r²SCAN gives SrGaH5 in Pnma a gap slope with pressure of 52.1 meV/GPa, a calculated gap slope with log volume of -1.39 eV, a calculated least direct gap slope with log volume of -1.86 eV and a hydrostatic bulk modulus of 26.7 GPa.
r²SCAN gives PuY3Li4Se8 in R-3m, No. 166 an electron density of states mass of 8.4 m_e, an effective density of conduction states at 300 K of 6.1e+20 per cm³, a distance to the next conduction band of its spin of 0.05 eV, a hole mass of 7.7 m_e, a hole density of states mass of 4.9 m_e and an effective density of valence states at 300 K of 2.8e+20 per cm³.